| crystal | space group | theory | energy of formation [eV/atom] | expt. |
|---|---|---|---|---|
| YZrZn3 | Cmcm | r²SCAN | -0.35 | - |
| Y2CuTe | R3m | LDA | -0.71 | - |
| ordered BaS$_{0.75}$Te$_{0.25}$ | Pmmm | r²SCAN | -2.32 | - |
| Ba2 Ca1 Cl6 | Immm | r2SCAN+rVV10 | -2.91 | - |
| N4 Sc2 Ti3 | P$\bar{3}$m1 | PET-OMAD-S (machine-learned potential) | -1.85 | - |
| Ir1 Ni3 Zr2 | R$\bar{3}$m | PET-OMat-S (machine-learned potential) | -0.57 | - |
| Nb1 Pt1 | P4/mmm | BEEF-vdW | -0.62 | - |
| Ba3 Ga3 Ge2 O14 Sb1 | P321 | r²SCAN | -2.37 | - |
| ammonium tribromostannate(II) (NH$_4$SnBr$_3$) | P2$_1$ | r2SCAN+rVV10 | -0.67 | - |
| As4 Be1 Sn2 Zn1 | I$\bar{4}$2m | r²SCAN | -0.25 | - |
| β-plumbous oxide | - | r2SCAN+rVV10 | -1.27 | formation enthalpy = -218.1 kJ/mol, or -1.13 eV/atom (massicot, 298.15 K) |
| Ag2 Cu1 F6 Ga1 | C2/m | r²SCAN | -1.88 | - |
| Mg1 O1 Zr3 | Cmcm | r²SCAN | -1.13 | - |
| Ba2 Cd1 S6 U1 | C2/m | r2SCAN+rVV10 | -1.73 | - |
| Li2Si13C13 | P3m1 | GGA-PBEsol | -0.23 | - |
| Cs2Zn2Sb4Te9 | C2/m | HSEsol | -0.43 | - |
| In1 Pt2 Sc2 | Immm | r²SCAN | -1.07 | - |
| Ca2Cu2Te3 | P-3m1 | r²SCAN | -1.04 | - |
| Mo1 N1 V1 | P4/nmm | PET-OMAD-S (machine-learned potential) | -0.79 | - |
| MgCd4Hg3Te8 | P3m1 | GGA-PBEsol | -0.34 | - |
| Ca2CuIrN2 | Pmmm | r²SCAN | -0.70 | - |
| Cl1 I2 Sc2 | C2/m | r2SCAN+rVV10 | -1.47 | - |
| Bi1 Br6 Hg1 K1 | P312 | r2SCAN+rVV10 | -0.97 | - |
| Ag2In2SeSTe2 | C2 | r²SCAN | -0.45 | - |
| Dy1 Ge2 Pt1 | Immm | r²SCAN | -0.94 | - |
| iron diantimonide (FeSb$_2$) | Pnnm | r²SCAN | 0.07 | formation enthalpy = -15.1 kJ/mol (298 K) |
| Ce1 In3 | Pm$\bar{3}$m | r²SCAN | -0.54 | formation enthalpy = -47.88 kcal/mol (AuCu3 type, 298 K, DTA) |
| Y2Ag3 | Fdd2 | r²SCAN | -0.23 | - |
| InIrLi2 | I4/mmm | RPA@r2SCAN | -0.19 | - |
| YIrSeS2 | Pnma | HSE06+D3 | -1.47 | - |
| Al8 Au4 Ba1 Si1 | P4mm | r²SCAN | -0.51 | - |
| Co1 Ni16 Ru1 | C2/m | MACE-MPA-0 (machine-learned potential) | 0.02 | - |